compound; symmetry; system; method; remark; result
BaPtIn₂Ge; I4mm; -; DFT (r2SCAN); -; "second-order elastic constant C11 102 GPa; second-order elastic constant C12 34.6 GPa; second-order elastic constant C13 53.9 GPa; second-order elastic constant C33 115 GPa; second-order elastic constant C44 30.8 GPa; second-order elastic constant C66 31.2 GPa"
C₁₂H₁₀Br₂Se₂; P2₁; -; r2SCAN+rVV10; -; "distance to the convex hull 154 meV per atom; cohesive energy 4.76 eV atom⁻¹; density 2.40 g/cm3"
La₂YAu₂; P4/mbm; -; DFT (r2SCAN); -; ρλ along the worst axis 23.6 ×10⁻¹⁶ Ω m²
HfZrO₄; P2₁; -; DFT (r2SCAN); -; "Fröhlich coupling constant α for holes 3.33; hole polaron binding energy 270 meV; polaron mass for holes 5.0 m_e; mean LO phonon frequency ωLO 77 meV"
Mn2Pt9Ag; P4/mmm; -; DFT (r2SCAN); -; "first-neighbor distance r(Mn–Pt) 2.74 Å; dNN(Pt–Pt) 2.75 Å; first-neighbor distance r(Pt–Ag) 2.78 Å"
I-42d CuAlSe2(110) on F-43m ZnSe(110); -; -; r2SCAN+rVV10 with HSE06 band edges; -; "valence band discontinuity ΔEv (positive if higher in CuAlSe₂) 0.366 eV; conduction band discontinuity ΔEc (positive if higher in CuAlSe₂) 0.334 eV"
orthorhombic YF₃; -; Brᵢ diffusion, charge state -1; hybrid DFT (HSE06); -; migration barrier in the (1 0 0) plane 1.05 eV
non-crystalline Y₃₈.₈Sr₇.₉O₂₇.₇N₂₅.₆; -; -; r2SCAN with HSE06's shift; a learned potential made the glass; "computed Tauc gap 2.62 eV; index of refraction (n) for 633 nm light 2.337"